First-principles data

Compound & Symmetry & Functional & Result \\
\hline
As₄Cd₂SiSn & I4̄2m & PET-MAD-S 1.6 (machine-learned potential) & cell volume V (16 atoms) 418.4 Å³; volume per atom 26.15 Å³ \\
Ag₂Pd₅Se & I4mm & PET-OMat-S (machine-learned potential) & cell volume V 265.2 Å³; number of formula units Z 2; volume per atom 16.58 Å³ \\
LaNRhSi & P4/nmm & DFT (PBEsol) & cell volume V (8 atoms) 128.7 Å³ \\
AlCaLa₂ & P4mm & DFT (PBEsol) & cell volume V (4 atoms) 123.2 Å³ \\
CdSnTe₄Zn₂ & I4̄ & DFT (PBEsol) & cell volume V (Z = 2) 530.8 Å³ \\
CaCl₄Na₂ & Cmmm & LAK & cell volume V 349.5 Å³; number of formula units Z 2 \\
YSbO4 & I41/amd & MACE-MPA-0 (machine-learned potential) & cell volume V 364.1 Å³; number of formula units Z 4 \\
PdSi & P4/nmm & DFT (r2SCAN) & cell volume V 56.89 Å³; number of formula units Z 2; volume per atom 14.22 Å³ \\